With HSE06 hybrid DFT, we obtain for amorphous germanium-antimony-tellurium (25 at.% Ge, 9 at.% Sb and 66 at.% Te) (remark: a learned potential made the glass) a calculated bandgap without tail states of 1.195 eV.